Task: estimate the a dielectric-dependent hybrid with spin–orbit coupling result for La0.5Y0.5Al0.25In0.75O3/BaSn0.25Ti0.75O3 on La0.5Y0.5Al0.25In0.75O3(001) (remark: this method failed a lab check: barrier for electrons).
Answer: CBM of BaSn0.25Ti0.75O3 relative to La0.5Y0.5Al0.25In0.75O3 -1.879 eV

Q: What does r2SCAN meta-GGA give for In4Al3P2Sb5 [R3m, No. 160] (constrained to the In4Al3As2Sb5 lattice) (remark: without LO-TO splitting)?
A: The maximum zone-center phonon frequency (no LO-TO splitting) is 406 cm⁻¹.

Task: estimate the r2SCAN meta-GGA result for La2Pt4Zn3Ga [P-4m2, No. 115].
Answer: CIELAB lightness L* 76, CIELAB a* 9, b* 1 and colour coordinate C* (CIELAB) 9

Task: estimate the DFT (PBEsol) result for Cr3Si-type Ta3Pt.
Answer: electronic DOS in a window of about ±0.4 eV centered on the Fermi energy 0.979 states/eV per atom

Q: What does r2SCAN+rVV10 give for ordered Rb0.5K0.5HBr2 [I422, No. 97]?
A: The electric field gradient Vzz at Rb is 1.19 ×10²¹ V/m², the Rb quadrupolar asymmetry parameter ηQ is 0.00, the absolute value of eQV_zz/h at the rubidium nucleus is 3.86 MHz, the highest pure quadrupole resonance frequency of rubidium is 1.93 MHz, the electric field gradient Vzz at K is 0.46 ×10²¹ V/m² and the K quadrupolar asymmetry parameter ηQ is 0.00.

Task: estimate the r2SCAN+rVV10 result for Na6SnCl8 [Fm-3m, No. 225].
Answer: volume per atom 24 Å³ per atom

Task: estimate the r2SCAN with spin–orbit coupling result for orthorhombic caesium lead chloride [Pnma, No. 62].
Answer: valence-band spin splitting Δv 0.00 meV, k-linear spin-splitting coefficient of the valence band 0.00 eV Å, spin splitting ΔCB 0.00 meV and k-linear conduction-band spin-splitting coefficient 0.00 eV Å

Q: What does r2SCAN meta-GGA give for the neutral O vacancy in LaSiBO5 stillwellite [P31, No. 144] (under O-rich growth conditions, 3a site at x = 0.55, y = 0.4, z = 0.67)?
A: The E_form is 5.9 eV.